With r²SCAN, we obtain for Mg2HfIn3 [Cmmm] an ε″ (interband, 3 eV) of 21 and an ε″ (interband, 5 eV) of 6.2. With r2SCAN with spin–orbit coupling, we obtain for CsCl-type HfOs (remark: The undoped crystal's own electrons and holes change the coefficient by 10 μV/K or more up to 10²¹ per cm³ at 300 K, up to 10²¹ at 600 K and up to 10²¹ at 900 K, and the second set's often at heavier doping and lower temperature too. Those values hang on the overlap, and on giving electrons and holes the same relaxation time. HSE06 gives these bands no gap) an intrinsic carrier density at 300 K of 1.3e+21 cm⁻³, an intrinsic carrier density at 600 K of 1.3e+21 cm⁻³ and an intrinsic carrier density at 900 K of 1.3e+21 cm⁻³. Calculations on L12 FeNi3 [Pm-3m] with r²SCAN yield a bulk modulus B0 of 210 GPa. Calculations on the N 1s photoelectron line of NTi3Zn3 [Fd-3m] (reference: TiN, in space group 225) with r²SCAN yield a binding energy below the Fermi energy of 396.94 eV, a chemical shift of the core level of -0.23 eV, a core-level shift excluding final-state screening of -0.26 eV and a final-state contribution to the core-level shift of 0.03 eV.